Calculated properties

Pb₂TeO₅ in C2/c / PBE / mass per unit volume: 8.32 g/cm³ / decomposition energy (negative if stable): -78 meV/atom / atomisation energy per atom: 4.09 eV atom⁻¹; vs experimental value: density 8.806 g/cm³ (ottoite, calculated from X-ray cell)
half-Heusler BiPtCe / r²SCAN / mass per unit volume: 11.16 g/cm³ / decomposition energy (negative if stable): -97 meV/atom / atomisation energy per atom: 5.10 eV atom⁻¹
MgSi2O5 in Ccc2 / r²SCAN / mass per unit volume: 2.31 g/cm³ / atomisation energy per atom: 6.16 eV atom⁻¹
high-temperature hexagonal barium aluminate / r2SCAN+rVV10 / mass per unit volume: 4.11 g/cm³ / atomisation energy per atom: 6.38 eV atom⁻¹; vs experimental value: BaAl2O4 (P63): density 3.99 g/cm³
LiMn₂O₆P in P-1 / r2SCAN+U / mass per unit volume: 3.96 g/cm³
GdNiSn in Pnma / r²SCAN / mass per unit volume: 8.98 g/cm³ / atomisation energy per atom: 4.63 eV atom⁻¹ / Fermi-level density of states: 0.58 per eV per atom
WSi₂P₄ in R3m / r2SCAN+rVV10 / mass per unit volume: 4.64 g/cm³ / decomposition energy (negative if stable): -9 meV/atom / atomisation energy per atom: 4.89 eV atom⁻¹
MgV4O5 in I4/m / r²SCAN / mass per unit volume: 5.25 g/cm³ / atomisation energy per atom: 5.82 eV atom⁻¹
LaAgOTe in P4/nmm / r2SCAN+rVV10 / mass per unit volume: 7.38 g/cm³ / atomisation energy per atom: 5.32 eV atom⁻¹
Cd2Mg2SeTe3 in Pmm2 / PBE / mass per unit volume: 4.562 g/cm³ / avg. NN distance r_NN: 2.732 Å / unit cell dimension a: 4.572 Å / b-axis lattice constant: 9.148 Å / c-axis length: 6.399 Å / average distance d_avg from Mg to the 4 nearest atoms: 2.763 Å
Ni₅NbI₂ in I4/mmm / r2SCAN+rVV10 / mass per unit volume: 7.68 g/cm³ / decomposition energy (negative if stable): 181 meV/atom / atomisation energy per atom: 4.37 eV atom⁻¹ / Fermi-level density of states: 0.50 per eV per atom
magnesium boron nitride (Mg₃BN₃) in P6₃/mmc / r²SCAN / mass per unit volume: 2.41 g/cm³ / decomposition energy (negative if stable): 16 meV/atom / atomisation energy per atom: 4.71 eV atom⁻¹; vs experimental value: density 2.4 g/cm³ (hexagonal, Mg3BN3(I), low-pressure phase, calculated from lattice parameters)
MnNiO₂ in Fd-3m / r²SCAN / mass per unit volume: 6.18 g/cm³ / decomposition energy (negative if stable): 70 meV/atom / atomisation energy per atom: 4.93 eV atom⁻¹
manganese uranate (MnUO₄) in Cmmm / PBE+U / mass per unit volume: 7.24 g/cm³; vs experimental value: MnUO4 (Imma): density 7.38 g/cm³ (directly measured, about 2% below X-ray density)
CuNi₄LiSi₂ in P4/mmm / r²SCAN / mass per unit volume: 7.13 g/cm³ / decomposition energy (negative if stable): 29 meV/atom / atomisation energy per atom: 4.59 eV atom⁻¹ / Fermi-level density of states: 0.53 per eV per atom
NbHfB₄ in P6/mmm / r²SCAN / mass per unit volume: 9.13 g/cm³ / atomisation energy per atom: 7.17 eV atom⁻¹ / Fermi-level density of states: 0.22 per eV per atom
TiHf₂Si₃ in P-3m1 / PBEsol / mass per unit volume: 7.680 g/cm³ / avg. NN distance r_NN: 2.584 Å / unit cell dimension a: 3.778 Å / c-axis length: 8.554 Å / average distance from the Si site to its 6 nearest neighbors: 2.607 Å
MnLaSbO in P4/nmm / r2SCAN+rVV10 / mass per unit volume: 6.46 g/cm³ / decomposition energy (negative if stable): -103 meV/atom / atomisation energy per atom: 5.38 eV atom⁻¹
YVO3 in Pnma / r2SCAN+U / mass per unit volume: 5.53 g/cm³ / decomposition energy (negative if stable): -49 meV/atom
Zn3HgS4 in P-43m / PBEsol / mass per unit volume: 5.295 g/cm³ / avg. NN distance r_NN: 2.354 Å / unit cell dimension a: 5.481 Å / average distance d_avg from Zn to the 4 nearest atoms: 2.332 Å / average distance d_avg from Hg to the 4 nearest atoms: 2.508 Å
AlOsSi in P2₁3 / PBE / mass per unit volume: 8.42 g/cm³ / decomposition energy (negative if stable): 304 meV/atom / atomisation energy per atom: 5.65 eV atom⁻¹ / Fermi-level density of states: 0.46 per eV per atom
Al₃PS₃ in Pm / r²SCAN / mass per unit volume: 2.31 g/cm³ / decomposition energy (negative if stable): 21 meV/atom / atomisation energy per atom: 4.37 eV atom⁻¹
TaTlK₂Te₄ in I-42m / r2SCAN+rVV10 / mass per unit volume: 5.48 g/cm³ / atomisation energy per atom: 3.56 eV atom⁻¹
Re2FeSi in Fm-3m / r²SCAN / mass per unit volume: 14.56 g/cm³ / atomisation energy per atom: 6.20 eV atom⁻¹ / Fermi-level density of states: 0.585 per eV per atom
L10 MnIr in P4/mmm / r²SCAN / mass per unit volume: 15.14 g/cm³ / decomposition energy (negative if stable): -132 meV/atom / atomisation energy per atom: 5.65 eV atom⁻¹ / Fermi-level density of states: 0.47 per eV per atom
Ti₂Ag₃F₁₄ in P-1 / r2SCAN+U / mass per unit volume: 3.07 g/cm³
PdGeS₃ in C2/m / r2SCAN+rVV10 / mass per unit volume: 4.27 g/cm³ / decomposition energy (negative if stable): -1 meV/atom / atomisation energy per atom: 3.98 eV atom⁻¹; vs experimental value: PdGeS3 (monoclinic): density 4.298 g/cm³ (X-ray density)
aluminum tantalate (AlTaO₄) in Pc / PBEsol / mass per unit volume: 7.749 g/cm³ / avg. NN distance r_NN: 1.870 Å / unit cell dimension a: 4.762 Å / b-axis lattice constant: 4.761 Å / c-axis length: 5.172 Å / lattice angle β of the conventional cell: 96.34 degrees; vs experimental value: AlTaO4 (alumotantite, Pbcn): density 7.47 g/cm³
HfPb₂F₈ in Pnma / r²SCAN / mass per unit volume: 8.16 g/cm³ / decomposition energy (negative if stable): -1 meV/atom / atomisation energy per atom: 5.01 eV atom⁻¹
BiTlPd₄Lu₂ in P4/mmm / r²SCAN / mass per unit volume: 12.75 g/cm³ / decomposition energy (negative if stable): 109 meV/atom / atomisation energy per atom: 4.39 eV atom⁻¹ / Fermi-level density of states: 0.31 per eV per atom
TcTa₂SbS₆ in C2/m / optB86b-vdW / mass per unit volume: 6.41 g/cm³ / decomposition energy (negative if stable): -8 meV/atom / Fermi-level density of states: 0.01 per eV per atom
half-Heusler CdLiSb / PBEsol / mass per unit volume: 5.52 g/cm³